DFT results

Within GW (G₀W₀@r2SCAN), ScIn(BO3)2 (space group No. 148) is found to have a calculated bandgap energy of 6.80 eV.
ZrTiSb (space group No. 139) was studied in DFT-r2SCAN, where its calculated density equals 6.97 g/cc, its signed distance to the hull of all other phases (positive above) equals -48 meV/atom, its cohesive energy equals 5.02 eV/atom and its density of states at the Fermi level equals 0.42 per eV per atom.
gamma-sodium aluminate was studied in DFT-r2SCAN (remark: signs depend on the cell's orientation), where its piezoelectric stress coefficient e14 equals 0.04 C/m².
A missing vanadium atom (Va_V) in zircon-type lutetium orthovanadate (space group No. 141) (optimal growth conditions for forming the defect) was studied in r2SCAN with HSE06 band edges (remark: further charges may be stable), where its defect formation energy at mid-gap equals 5.66 eV.
CrNi6Sn (space group No. 123) was studied in DFT-r2SCAN, where its calculated density equals 9.25 g/cc, its signed distance to the hull of all other phases (positive above) equals 30 meV/atom, its cohesive energy equals 4.37 eV/atom and its density of states at the Fermi level equals 0.80 per eV per atom.
α-cuprous aluminum tetrachloride was studied in DFT-r2SCAN, where its Frohlich constant for electrons equals 1.96, its Eb (electron polaron) equals 51 meV, its m*_pol (electron) equals 0.60 m₀, its Fröhlich α (holes) equals 5.96 and its mean longitudinal optical phonon energy equals 26 meV.
BaNi2AsP (space group I4mm) was studied in DFT-r2SCAN, where its reflectance at 450 nm equals 31 %, its reflectance at 550 nm equals 32 %, its reflectance at 633 nm equals 38 % and its reflectance at 650 nm equals 39 %.
Within r2SCAN+rVV10 with HSE06 band edges, a V2AlC (0001) contact on PbS (100), coincidence cell 3 (remark: this method failed a lab check: a barrier's change between two metals on one substrate) is found to have a hole injection barrier of 0.0989 eV.
PbInNpCl6 (space group P-31c) was studied in DFT-HSE06, where its calculated bandgap energy equals 3.44 eV.
Within DFT-r2SCAN, Sr5Au2In (space group I4/mcm) (remark: metallic, and in good metals electrons carry most of the heat) is found to have a Pugh ratio (K/G) of 2.34, a P-wave velocity VP of 2.87 km s⁻¹, a shear-wave speed cs of 1.50 km s⁻¹, an average acoustic velocity of 1.67 km s⁻¹, a Debye temp. of 152 K and a glass limit of κ_lat of 0.30 W/m·K.
LiLuSTe (space group No. 156) was studied in DFT-PBEsol (remark: without LO-TO splitting), where its highest Γ-point phonon frequency equals 390 cm^-1.
Within r2SCAN+rVV10, Rb2Ca3Br8 (space group No. 12) is found to have a formation enthalpy of -2.21 eV/atom.
Within r2SCAN+rVV10, BiMnIn2S6 (space group No. 11) is found to have a hole effective mass at 12° from the c axis of 3.4 m₀, a mh* along b of 3.5 m₀ and a mh* (12° from a*) of 13 m₀.
Within r2SCAN+rVV10 shifted to the HSE06 gap, PrAcS3 (space group No. 62) is found to have a static index of refraction (electronic only) of 2.52, an ε_inf of 6.35, a n(589 nm) of 2.69, a birefringence in the long-wavelength limit of 0.030, a birefringence at 589 nm of 0.045 and a direct absorption onset at α = 1 μm⁻¹ of 2.66 eV.
MgAs2O6 (space group P-31m) (at 300 K) was studied in DFT-r2SCAN, where its 50% thermal conductivity accumulation frequency equals 126 cm^-1 and its 90% thermal conductivity accumulation frequency equals 296 cm^-1.
ZrAuZn11 (space group No. 12) was studied in DFT-r2SCAN, where its nearest-neighbour Zn–Zn distance equals 2.50 angstrom, its minimum Au–Zn interatomic distance equals 2.59 angstrom and its minimum Zr–Zn interatomic distance equals 3.06 angstrom.